DFT results

## CsRbSrF4 (I4mm)
r²SCAN results
E above hull: 47 meV per atom
cohesive energy: 4.37 eV atom⁻¹
crystallographic density D_x: 3.92 g/cm3

## VWAsP (Pmn2₁)
r²SCAN results
remark: metallic, and in good metals electrons carry most of the heat
B/G ratio: 1.47
longitudinal sound velocity: 5.64 km s⁻¹
transverse sound velocity: 3.37 km s⁻¹
average speed of sound: 3.73 km s⁻¹
Θ_D: 450 K
minimum lattice thermal conductivity: 1.1 W/m·K

## La₂MgNiO₆ (R3̄)
r2SCAN+U results
size of the Mg NMR quadrupolar coupling C_Q: 1.07 MHz
highest Mg NQR frequency: 0.320 MHz
EFG tensor eigenvalue V_zz for Ni: -0.32 ×10²¹ V/m²
η_Q(Ni): 0.00
size of the Ni NMR quadrupolar coupling C_Q: 1.26 MHz
highest Ni NQR frequency: 0.631 MHz

## Tl₃SbS₃ (R3m), hole carriers
HSE06+SOC results
thermopower at 900 K for a doping level of 1e+18 cm⁻³: 718 μV K⁻¹
thermopower at 900 K for a doping level of 1e+19 cm⁻³: 521 μV K⁻¹
thermopower at 900 K for a doping level of 1e+20 cm⁻³: 328 μV K⁻¹
thermopower at 900 K for a doping level of 1e+21 cm⁻³: 162 μV K⁻¹

## RbUBr₅ (C2/c)
r2SCAN+U results
atomic volume: 40.6 Å3/atom

## zincblende CdTe (F4̄3m), Cd vacancy paired with F at the Te position (VCd–FTe)
HSE results
binding energy E_b (F_Te• + V_Cd× → (F_Te–V_Cd)•, positive means attraction): 0.69 eV
binding energy E_b (F_Te• + V_Cd′′ → (F_Te–V_Cd)′, positive means attraction): 1.10 eV

## CaB₆ (Pm3̄m)
r²SCAN results
density of states at the Fermi level: 0.015 per eV per atom

## K₂Sn(NH₂)₆ (R3̄)
r²SCAN results
E above hull: 0.0 meV per atom
cohesive energy: 3.30 eV atom⁻¹
crystallographic density D_x: 2.11 g/cm3
heat of formation with spin-orbit effects included: -0.362 eV atom⁻¹
experiment: K2Sn(NH2)6 (R-3m): density 2.15 g/cm³ (powder)